When BaO3Pd in C2/m is calculated with r2SCAN, the electron effective mass along a direction 17° from the reciprocal axis c* is 0.79 m_e, the m_e* (17° from [100]) is 3.5 m_e and the electron effective mass along the b axis is 3.6 m_e. When C14H22O2 in P21 is calculated with r2SCAN+rVV10, the electron effective mass along the b axis is 4.0 m_e. We ran r2SCAN on N2OZr2 in P1 and found that its effective mass m_n* for electrons 8° away from [011] is 0.63 m_e, its effective mass m_n* for electrons 11° away from [110] is 0.76 m_e and its effective mass m_n* for electrons 10° away from [101] is 0.91 m_e. When C13H14Cl2N2O2RuS in P-1 is calculated with r2SCAN+rVV10, the m_e* (7° from [100]) is 9.3 m_e and the effective mass m_n* for electrons 9° away from [111] is 15 m_e. When AlMoO9P2 in P4/ncc is calculated with r2SCAN+U, the effective mass of conduction electrons within the a–b plane is 14 m_e and the electron effective mass along the c axis is 3.0 m_e. When DyP3Zn3 in P63/mmc is calculated with r2SCAN, the effective mass of conduction electrons within the a–b plane is 0.37 m_e and the electron effective mass along the c axis is 1.8 m_e. When KCmMo2O8 in I-4 is calculated with r2SCAN, the effective mass of conduction electrons within the a–b plane is 1.4 m_e and the electron effective mass along the c axis is 12 m_e. When SrPuO5 in C2/c is calculated with r2SCAN, the electron effective mass along the c axis is 8.4 m_e. We ran r2SCAN on Sr2TmNbO6 in Imm2 and found that its electron effective mass along the b axis is 0.58 m_e, its electron m* (∥ a) is 1.3 m_e and its electron effective mass along the c axis is 1.4 m_e. We ran r2SCAN on Rb3Na2PbF9 in P-3m1 and found that its effective mass of conduction electrons within the a–b plane is 1.4 m_e and its electron effective mass along the c axis is 2.3 m_e. We ran r2SCAN+rVV10 on Ba2InTe4 in P-1 and found that its electron m* (∥ a) is 0.21 m_e, its electron mass 4° off the c-axis is 8.8 m_e and its effective mass of electrons (4° from the normal to the a–c plane) is 28 m_e. We ran r2SCAN+rVV10 on AuAlTe2 in Ibam and found that its electron effective mass along the c axis is 0.20 m_e, its electron m* (∥ a) is 0.24 m_e and its electron effective mass along the b axis is 0.36 m_e. When GaO6TaTi in P42nm is calculated with r2SCAN, the effective mass of conduction electrons within the a–b plane is 2.1 m_e and the electron effective mass along the c axis is 0.64 m_e. We ran r2SCAN+U on Cl4MgNi in Imma and found that its electron m* (∥ a) is 2.1 m_e and its electron effective mass along the b axis is 7.0 m_e. When Se4Sn2U in Pbam is calculated with r2SCAN+rVV10, the electron effective mass along the b axis is 1.6 m_e, the electron effective mass along the c axis is 2.1 m_e and the electron m* (∥ a) is 4.3 m_e. We ran r2SCAN+rVV10 on AlCdGaTe4 in I-4 and found that its effective mass of conduction electrons within the a–b plane is 0.40 m_e and its electron effective mass along the c axis is 0.26 m_e. We ran r2SCAN+rVV10 on BiCl6Li2Tl in R-3 and found that its effective mass of conduction electrons within the a–b plane is 0.84 m_e and its electron effective mass along the c axis is 1.8 m_e. We ran r2SCAN+rVV10 on (H3O)Al(H5O2)F5·2H2O in Pc and found that its electron mass 3° off the c-axis is 0.53 m_e, its electron effective mass along the b axis is 0.54 m_e and its m_e* (3° from a*) is 0.55 m_e. When CuMnTe3Y in Cmcm is calculated with r2SCAN+rVV10, the electron m* (∥ a) is 0.21 m_e, the electron effective mass along the c axis is 3.3 m_e and the electron effective mass along the b axis is 5.1 m_e. When Cs2ZnTiS4 in Fddd is calculated with r2SCAN+rVV10, the electron m* (∥ a) is 1.2 m_e, the electron effective mass along the c axis is 3.4 m_e and the electron effective mass along the b axis is 4.8 m_e. We ran r2SCAN on pseudo-hollandite Cr5S8Tl and found that its electron effective mass along the b axis is 1.6 m_e, its effective mass m_n* for electrons 18° away from [101] is 2.8 m_e and its effective mass m_n* for electrons 21° away from [10−1] is 19 m_e. We ran r2SCAN+rVV10 on C5H16NO5P in P-1 and found that its m_e* (15° from [100]) is 0.85 m_e, its effective mass m_n* for electrons 17° away from [1−1−1] is 0.94 m_e and its effective mass m_n* for electrons 8° away from [01−1] is 1.1 m_e. When MnS14Si2Y6 in P3 is calculated with r2SCAN, the effective mass of conduction electrons within the a–b plane is 1.3 m_e and the electron effective mass along the c axis is 0.72 m_e. We ran r2SCAN+rVV10 on C6H4BrNO2Pb in C2/c and found that its effective mass m_n* for electrons 3° away from [10−1] is 4.7 m_e, its effective mass m_n* for electrons 20° away from [101] is 20 m_e and its electron effective mass along the b axis is 45 m_e.